compound	symmetry	system	theory	remark	result
rhombohedral BiAlO3	R3c	-	HSE06 hybrid DFT	-	ε_inf 5.21; optical index n 2.28; double refraction 0.048; reflectance R (hν < Eg) 0.153; electronic polarizability αe 7.76 Å³ per formula unit
YNb2Si2	I4/mmm	-	r2SCAN meta-GGA	-	V/N 18.8 Å³ per atom
AgCuZnSiS₄	I4̄	(110) slab	r2SCAN+rVV10	-	surface energy 0.69 J m⁻²
KBeCl3	C2/m	-	r2SCAN+rVV10	-	elastic stiffness constant C11 27.4 GPa; elastic stiffness constant C12 11.6 GPa; elastic stiffness constant C13 13.2 GPa; elastic stiffness constant C22 44.0 GPa; elastic stiffness constant C23 15.3 GPa; elastic stiffness constant C33 29.4 GPa
Cs₂KMoBr₄F₂	I4/mmm	-	DFT (PBEsol)	-	average electron effective mass 1.77 mₑ
ordered In₀.₂₅Al₀.₇₅Te₀.₂₅Se₀.₇₅	Cm	-	HSE06+D3(BJ)	-	compression modulus 33 GPa
TaW₂MoS₈	P1	neutral sulfur vacancy (site 6 of 8), 24-atom cell	rVV10	doubtful: the average over energy may be far from the value at the Fermi level itself, and can even change the other way	density of states N(E) averaged over approximately EF ± 0.4 eV 0.174 states/eV per atom
Sr₅Pd₂Bi₅	C2/m	-	r2SCAN+rVV10	-	V/N 31.6 Å³ per atom
CaAcZn2	Fm-3m	-	r2SCAN meta-GGA	-	ħω_p 4.76 eV; Fermi-surface rms average of vF 6.16 ×10⁵ m/s; electrical resistivity times electron MFP 14.2 ×10⁻¹⁶ Ω m²
Yb(NH₂)₂	I4₁/amd	-	r2SCAN meta-GGA	-	Im ε_inter at ħω = 3 eV 1.2; Im ε_inter at ħω = 5 eV 0.79
Y₂CTe	P6₃/mmc	-	r2SCAN meta-GGA	-	V/N 22.4 Å³ per atom
Na₂HfSi₂O₇	P1̄	-	HSE06 hybrid DFT	-	calculated smallest direct gap 6.48 eV
BaAg₂Al₂	I4/mmm	-	r2SCAN meta-GGA	-	avg. Bader vol. (Ba) 27.2 Å3; avg. Bader vol. (Ag) 30.9 Å3; avg. Bader vol. (Al) 15.4 Å3
YSc₄O	Cmcm	-	r2SCAN meta-GGA	-	nearest-neighbour Sc–O distance 2.20 Å; nearest-neighbour Y–Sc distance 2.93 Å
ordered Ti₂CGe₀.₅Sn₀.₅	P6̄m2	-	r2SCAN meta-GGA	-	density of states N(E) averaged over approximately EF ± 0.4 eV 0.423 states/eV per atom
InCrS₃	R3c	-	r2SCAN meta-GGA	-	ΔEf -0.86 eV atom⁻¹
anatase (titanium dioxide)	-	complex of an interstitial hydrogen atom and a nitrogen-for-oxygen substitution	r2SCAN meta-GGA	-	metastable transition level (+4/+5) above Ev 1.51 eV; metastable transition level (+3/+4) above Ev 1.11 eV; metastable triple donor level (+2/+3) above Ev 1.03 eV; metastable double donor level (+1/+2) above Ev 1.49 eV; metastable donor level (0/+1) above Ev 0.67 eV
tetragonal magnesium cobalt hydride	-	-	r2SCAN meta-GGA	-	Fröhlich coupling constant α for electrons 1.31; electron polaron binding energy 60 meV; e⁻ polaron eff. mass 0.86 mₑ; dimensionless Fröhlich hole–phonon coupling constant 2.51; binding energy E_pol of a hole polaron 118 meV; effective mass of the hole polaron 4.3 mₑ
Ba₃Co₁₀O₁₇	R3̄m	-	r2SCAN+U	-	convex hull distance ΔE_hull 43 meV/atom; D_calc 6.34 g cm⁻³
Sr₃AlAs₃	Cmce	-	DFT (PBEsol)	-	compression modulus 46 GPa
K2Th(AsO4)2	P21/c	-	r2SCAN meta-GGA	-	compression modulus 49 GPa
Li₃Cm(BO₃)₂	P2₁/c	-	r2SCAN meta-GGA	-	V/N 10.7 Å³ per atom
BaCu₂CrS₄	I222	-	r2SCAN meta-GGA	-	EFG Vzz (Ba) 6.57 ×10²¹ V/m²; barium electric field gradient (EFG) asymmetry parameter 0.43; absolute value of eQV_zz/h at the barium nucleus 37.5 MHz; highest NQR transition frequency for Ba 19.3 MHz; EFG Vzz (Cu) -8.28 ×10²¹ V/m²; copper electric field gradient (EFG) asymmetry parameter 0.03
ScPd₅Cu₂	Pbam	-	r2SCAN meta-GGA	-	absorption cross section per particle volume (C_abs/V) for a small sphere immersed in water, 400 to 700 nm 16 μm²/μm³; absorption cross section per particle volume (C_abs/V) for a small sphere immersed in water, 700 to 1350 nm 4.1 μm²/μm³